Tl₃AsS₄ in Pnma, No. 62 by LAK => energy of formation -0.5 eV per atom
vanadium(IV) oxide(B) by r²SCAN+rVV10 => energy of formation -2.7 eV per atom [experiment: V2O4 (P21/c): formation enthalpy = -344 kcal/mol (298 K)]
Sn₂InLa₆ in P-62m, No. 189 by LDA (remark: doubtful: it includes the strain energy of another functional's geometry) => energy of formation -0.5 eV per atom
ZrHf₂N₄ in Cmcm, No. 63 by HSE06 => energy of formation -1.7 eV per atom
CuIr in P4/nmm, No. 129 by r²SCAN => energy of formation 0.1 eV per atom
Ba2Ca(BO3)2 in R-3m by r²SCAN => energy of formation -3.1 eV per atom
VCo5Cu2 in I4/mmm by PBEsol (remark: doubtful) => energy of formation 0.0 eV per atom
Cu2ZnGeTeS3 in Cm by r²SCAN => energy of formation -0.4 eV per atom
SnInCu₂ in Amm2, No. 38 by MS1 (remark: doubtful: it includes the strain energy of another functional's geometry) => energy of formation 0.0 eV per atom
Nb₃Te₄ in P6₃/m, No. 176 by r²SCAN+rVV10 => energy of formation -0.6 eV per atom
Na2CuSbS4 in I-42m by r²SCAN+rVV10 => energy of formation -0.7 eV per atom
Ga₂PtSr in Cmcm, No. 63 by r²SCAN => energy of formation -0.8 eV per atom
NaKRbSb in P6₃mc, No. 186 by vdW-DF2 (remark: doubtful: it includes the strain energy of another functional's geometry) => energy of formation -0.5 eV per atom
TlLiSSe in Cc, No. 9 by HSE06 => energy of formation -0.7 eV per atom
Mo₂KRb₃O₈ in P-3m1, No. 164 by r²SCAN => energy of formation -2.3 eV per atom
RuBa₃O₅ in P2₁/m, No. 11 by r²SCAN => energy of formation -2.4 eV per atom
K2Sb2STeSe2 in P1 by HSE06 => energy of formation -0.7 eV per atom
Zn2InSb2 in Fmm2 by HSE06 (remark: doubtful: it includes the strain energy of another functional's geometry) => energy of formation 0.0 eV per atom
TaYGe in P4/nmm, No. 129 by AM05 (remark: doubtful: it includes the strain energy of another functional's geometry) => energy of formation -0.6 eV per atom
NpCa₂O₅ in Cmcm, No. 63 by r²SCAN => energy of formation -3.3 eV per atom
Hf2InC in R-3m by r²SCAN+rVV10 => energy of formation -0.8 eV per atom
La2Y2Pt2O in I4/mmm by PBEsol => energy of formation -1.6 eV per atom
BiSr₃As in Pmmn, No. 59 by r²SCAN+rVV10 => energy of formation -1.2 eV per atom
FePS in P2₁/c, No. 14 by r²SCAN => energy of formation -0.5 eV per atom